| Formula | Symmetry | Method | Result |
|---|---|---|---|
| Ga<sub>3</sub>PSe<sub>3</sub> | Pmn2<sub>1</sub> | r2SCAN | VBM-referenced center of mass of the occupied Se 4p partial DOS -3.11 eV |
| Ba<sub>3</sub>EuBr<sub>8</sub> | I4/mmm | r2SCAN+rVV10 | VBM-referenced center of mass of the occupied Br 4p partial DOS -4.35 eV |
| Ge3Te2Se | P3m1 | r2SCAN+rVV10 | VBM-referenced center of mass of the occupied Te 5p partial DOS -3.31 eV; Se 4p orbital occupancy per atom 4.3; VBM-referenced center of mass of the occupied Se 4p partial DOS -3.54 eV |
| BeZnGe<sub>2</sub>As<sub>4</sub> | I-42m | r2SCAN | VBM-referenced center of mass of the occupied As 4s partial DOS -11.21 eV; As 4p orbital occupancy per atom 3.7; VBM-referenced center of mass of the occupied As 4p partial DOS -3.20 eV |
| C<sub>2</sub>H<sub>10</sub>BGa | P2<sub>1</sub>2<sub>1</sub>2<sub>1</sub> | r2SCAN+rVV10 | VBM-referenced center of mass of the occupied C 2p partial DOS -2.43 eV; H 1s orbital occupancy per atom 0.9; VBM-referenced center of mass of the occupied H 1s partial DOS -3.99 eV |
| Rb<sub>2</sub>Y<sub>2</sub>TiSe<sub>6</sub> | C2/m | r2SCAN+rVV10 | VBM-referenced center of mass of the occupied Se 4p partial DOS -1.94 eV |
| C<sub>20</sub>H<sub>28</sub>NiS<sub>6</sub> | P-1 | r2SCAN+rVV10 | VBM-referenced center of mass of the occupied S 3p partial DOS -3.52 eV |
| KLaMgS3 | Pnma | r2SCAN+rVV10 | VBM-referenced center of mass of the occupied S 3p partial DOS -1.47 eV |
| SrYAuTe<sub>3</sub> | Pnma | r2SCAN+rVV10 | VBM-referenced center of mass of the occupied Te 5p partial DOS -2.60 eV |
| SbI<sub>3</sub>Cl<sub>8</sub> | P-1 | r2SCAN+rVV10 | VBM-referenced center of mass of the occupied Cl 3p partial DOS -2.49 eV |
| Lu2HgS4 | Fd-3m | r2SCAN | VBM-referenced center of mass of the occupied S 3p partial DOS -2.03 eV |
| Ba<sub>3</sub>CeCrS<sub>6</sub> | R-3c | r2SCAN+rVV10 | VBM-referenced center of mass of the occupied Cr 3d partial DOS -3.39 eV; S 3p orbital occupancy per atom 5.1; VBM-referenced center of mass of the occupied S 3p partial DOS -3.39 eV |
| KLiAgPS<sub>4</sub> | I-4 | r2SCAN | VBM-referenced center of mass of the occupied S 3p partial DOS -2.85 eV |
| Rb<sub>2</sub>EuBr<sub>5</sub> | Pnma | r2SCAN+rVV10 | VBM-referenced center of mass of the occupied Br 4p partial DOS -1.15 eV |
| BaSnTe<sub>3</sub> | C2/m | r2SCAN+rVV10 | VBM-referenced center of mass of the occupied Te 5s partial DOS -10.44 eV; Te 5p orbital occupancy per atom 4.7; VBM-referenced center of mass of the occupied Te 5p partial DOS -1.80 eV |
| Cs<sub>3</sub>Sn<sub>2</sub>Cl<sub>7</sub> | I4/mmm | r2SCAN+rVV10 | VBM-referenced center of mass of the occupied Cl 3p partial DOS -3.95 eV |
| LaZnCl<sub>5</sub> | C2/c | r2SCAN+rVV10 | VBM-referenced center of mass of the occupied Cl 3p partial DOS -1.04 eV |
| Cs<sub>3</sub>BiSe<sub>3</sub> | P2<sub>1</sub>3 | r2SCAN+rVV10 | VBM-referenced center of mass of the occupied Se 4p partial DOS -0.79 eV |
| RbYHgBr<sub>6</sub> | P-31c | r2SCAN+rVV10 | VBM-referenced center of mass of the occupied Br 4p partial DOS -1.29 eV |
| RbTlCl<sub>2</sub> | P4/mmm | r2SCAN+rVV10 | VBM-referenced center of mass of the occupied Cl 3p partial DOS -1.77 eV |
| Rb<sub>2</sub>LiGaBi<sub>2</sub> | Ibam | r2SCAN+rVV10 | VBM-referenced center of mass of the occupied Bi 6s partial DOS -10.37 eV; Bi 6p orbital occupancy per atom 4.1; VBM-referenced center of mass of the occupied Bi 6p partial DOS -1.60 eV |
| K4La3ScTe8 | R-3m | r2SCAN+rVV10 | VBM-referenced center of mass of the occupied Sc 3d partial DOS -1.55 eV; Te 5s orbital occupancy per atom 1.8; VBM-referenced center of mass of the occupied Te 5s partial DOS -9.80 eV; Te 5p orbital occupancy per atom 4.8; VBM-referenced center of mass of the occupied Te 5p partial DOS -1.40 eV |
| Rb<sub>3</sub>TlBr<sub>4</sub> | I4/mmm | r2SCAN+rVV10 | VBM-referenced center of mass of the occupied Br 4p partial DOS -1.45 eV |
| Tl<sub>2</sub>Cd<sub>3</sub>Br<sub>8</sub> | C2/m | r2SCAN+rVV10 | VBM-referenced center of mass of the occupied Br 4p partial DOS -1.73 eV |
| K<sub>2</sub>MnHf<sub>3</sub>S<sub>8</sub> | R3m | r2SCAN+rVV10 | VBM-referenced center of mass of the occupied S 3p partial DOS -3.02 eV |
| NaCeTeS | R3m | r2SCAN+rVV10 | VBM-referenced center of mass of the occupied Te 5p partial DOS -2.15 eV; S 3p orbital occupancy per atom 4.8; VBM-referenced center of mass of the occupied S 3p partial DOS -3.20 eV |
| BaLaAuSeS<sub>2</sub> | Cmcm | r2SCAN+rVV10 | VBM-referenced center of mass of the occupied Au 5d partial DOS -3.59 eV; Se 4p orbital occupancy per atom 4.9; VBM-referenced center of mass of the occupied Se 4p partial DOS -2.44 eV; S 3p orbital occupancy per atom 4.9; VBM-referenced center of mass of the occupied S 3p partial DOS -2.16 eV |
| CaHgGa<sub>2</sub>Cl<sub>8</sub> | R-3 | r2SCAN+rVV10 | VBM-referenced center of mass of the occupied Cl 3p partial DOS -3.61 eV |
| TlVSbI<sub>6</sub> | P312 | r2SCAN+U+rVV10 | VBM-referenced center of mass of the occupied Sb 5s partial DOS -8.45 eV; Sb 5p orbital occupancy per atom 2.4; I 5p orbital occupancy per atom 5.3; VBM-referenced center of mass of the occupied I 5p partial DOS -2.14 eV |
| AgInSe<sub>2</sub> | Pna2<sub>1</sub> | r2SCAN+rVV10 | VBM-referenced center of mass of the occupied Se 4p partial DOS -2.77 eV |
| Pa<sub>2</sub>ICl<sub>8</sub> | C2/m | r2SCAN+rVV10 | VBM-referenced center of mass of the occupied Cl 3p partial DOS -3.74 eV |
| Ag<sub>3</sub>TeSe<sub>3</sub>Cl | R3m | r2SCAN+rVV10 | VBM-referenced center of mass of the occupied Se 4p partial DOS -3.12 eV; Cl 3p orbital occupancy per atom 5.7; VBM-referenced center of mass of the occupied Cl 3p partial DOS -2.91 eV |